Computed values

## dipotassium diselenide (P6̄m2, hexagonal), same cell size and shape as RbSe
HSE06 hybrid DFT results
calculated bandgap energy: 1.61 eV

## Zr3TeBr7 (P3m1)
r²SCAN+rVV10 results
electric field gradient V_zz at Zr: -3.88 ×10²¹ V/m²
EFG asymmetry (Zr): 0.03
Zr NQCC (absolute value): 16.5 MHz
highest Zr NQR frequency: 4.96 MHz
electric field gradient V_zz at Te: 2.17 ×10²¹ V/m²
EFG asymmetry (Te): 0.02

## rubidium iodate (R3m, rhombohedral), (213̄1) surface
r²SCAN+rVV10 results
surface formation energy: 0.42 J m-2

## zinc oxide (P6₃mc, hexagonal)
r2SCAN meta-GGA results
remark: signs depend on the cell's orientation
piezoelectric modulus e15: -0.50 C/m2
piezoelectric modulus e31: -0.57 C/m2
piezoelectric modulus e33: 1.12 C/m2

## rhombohedral dysprosium oxyfluoride, 600 K
r2SCAN meta-GGA results
frequency below which phonons contribute 50% of κ_L: 71 1/cm
frequency below which phonons contribute 90% of κ_L: 208 1/cm

## Co₄Y₅ (C2/m, monoclinic)
r2SCAN meta-GGA results
C11: 65.0 GPa
C12: 59.5 GPa
C13: 51.8 GPa
C22: 104 GPa
C23: 52.9 GPa
C33: 68.7 GPa

## Pr₂OSe₂ (P2₁/c, monoclinic)
r2SCAN meta-GGA results
bulk elastic modulus: 77 GPa

## orthorhombic copper zinc silicon sulfide, at 10 GPa
DFT (PBEsol) results
lowest optical phonon frequency at Γ (imaginary shown as negative): 50.51 1/cm
orientationally averaged electronic relative permittivity ε_r,∞: 7.792
n_avg (long-wavelength limit, mean over directions): 2.791

## VSr₂N₃ (Cmce, orthorhombic), hole transport
r²SCAN + SOC results
maximum PF/τ at room temperature: 14 ×10¹⁰ W/(m K² s)
maximum PF/τ at 600 K: 24 ×10¹⁰ W/(m K² s)
maximum PF/τ at 900 K: 31 ×10¹⁰ W/(m K² s)

## AgNiS₂O₈ (P1̄, triclinic)
r²SCAN+U results
enthalpy of formation: -1.27 eV atom⁻¹

## ordered Hf₀.₅Zr₀.₅O₂ (Pc, monoclinic), Y_Hf-Ga_Hf associate, ordered mixed crystal
HSE06 hybrid DFT results
remark: some electrons of Ga_Hf–Y_Hf(-4) may be the host's own; the host may rearrange around Ga_Hf–Y_Hf(-4); some electrons of Ga_Hf(-3) may be the host's own; the host may rearrange around Ga_Hf(-3)
pairing energy (Ga_Hf³⁻ + Y_Hf⁻ ⇌ (Ga_Hf–Y_Hf)⁴⁻, > 0 is attractive): -0.39 eV

## V2O3F (Amm2)
r²SCAN+U results
atomic volume: 10.7 Å^3/atom

## Ba₅Si₆ (Cmmm, orthorhombic)
r2SCAN meta-GGA results
interband part of Im ε(ω) at a photon energy of 3 eV: 14
interband part of Im ε(ω) at a photon energy of 5 eV: 6.2

## NdRhO₃(001) contacted by Ta(110)
r²SCAN+rVV10 with HSE06 band edges results
remark: this method failed a lab check: a barrier's change between two metals on one substrate; 4f levels left out
electron injection barrier: 1.24 eV
hole injection barrier: 1.03 eV

## BiInZr₆ (Amm2, orthorhombic)
r2SCAN meta-GGA results
mean Bader atomic volume of zirconium: 20.3 Å3
mean Bader atomic volume of indium: 28.8 Å3
mean Bader atomic volume of bismuth: 31.6 Å3

## V₂Ti (I4/mmm, tetragonal), (101) surface
DFT (PBEsol) results
WF: 3.89 eV